DFT results

GeHf2O6 [C222] by PBE => cell volume V (18 atoms) 399.3 Å³
trigonal CHf$_4$N$_5$Nb$_2$ [P-3m1, no. 164] by PBEsol => unit-cell volume (12 atoms) 133.9 Å³, volume per atom 11.16 Å³
Li4SnSiS6 [P1] by HSE06 => unit cell volume (12 atoms) 249.5 Å³
HfSSe [C2/m] by PBE+D3(BJ) => cell volume V 276.3 Å³, number of formula units Z 4
Fe7Si [I4/mmm] by PBEsol => unit cell volume 171.7 Å³, number of atoms in the cell 16
Ba3Fe2MoO9 [P-3m1] by r²SCAN+U => unit cell volume (15 atoms) 197.7 Å³
cubic CCo$_3$Hg [Pm-3m, no. 221] by MACE-MPA-0 (machine-learned potential) => volume of the conventional unit cell (5 atoms) 56.81 Å³, volume per atom 11.36 Å³
hexagonal B$_5$BeNb$_3$ [P-62m, no. 189] by PBE => volume of the unit cell (9 atoms) 85.68 Å³
orthorhombic Ni$_5$Zr [Cmmm, no. 65] by r2SCAN => cell volume (Z = 2) 144.8 Å³
wurtzite CdSe [P6$_3$mc, no. 186] by PBEsol+D3(BJ) => volume of the unit cell (Z = 2) 108.3 Å³, volume per atom 27.07 Å³
monoclinic Cd$_4$S$_3$Te$_3$Zn$_2$ [Cm, no. 8] by r2SCAN => volume of the conventional unit cell 666.5 Å³, number of formula units Z 2
InP by r2SCAN => cell volume V 205.7 Å³, number of atoms in the cell 8
γ-ZrH [P42/mmc] by PBEsol => unit cell volume (Z = 2) 50.84 Å³
TaC [F-43m] by LDA => unit cell volume 107.9 Å³, number of atoms in the cell 8
K2Si2O5 [P21/c] by r2SCAN => conventional cell volume 1156 Å³, number of atoms in the cell 72
Sr2Mg2Pt2Si3Ge [C2] by HSE06 => unit cell volume 392.3 Å³, number of atoms in the cell 20, volume per atom 19.62 Å³
GaAl3N4 [Pmm2] by MACE-MPA-0 (machine-learned potential) => volume of the conventional unit cell (8 atoms) 82.13 Å³
Mg2ZrO4 [C2/m] by r2SCAN => unit cell volume 180.0 Å³, number of atoms in the cell 14
Hf4AgZnAl6 [C2/m] by PET-OMAD-S (machine-learned potential) => cell volume V 404.9 Å³, number of atoms in the cell 24
demicheleite-(I) (BiIS) [Pnma, no. 62] by r2SCAN => cell volume (12 atoms) 393.5 Å³
bcc Fe [Im-3m] by EAM (force field) => volume of the unit cell 23.28 Å³, number of atoms in the cell 2
hexagonal CdTe by r²SCAN+rVV10 => volume of the unit cell 138.6 Å³, number of formula units Z 2, volume per atom 34.66 Å³
tetragonal GaRu$_3$ [I4/mmm, no. 139] by PET-OMat-S (machine-learned potential) => volume of the conventional unit cell (Z = 2) 111.9 Å³
cubic BaO$_3$Ti [Pm-3m, no. 221] by revPBE => volume of the conventional unit cell (Z = 1) 65.97 Å³, volume per atom 13.20 Å³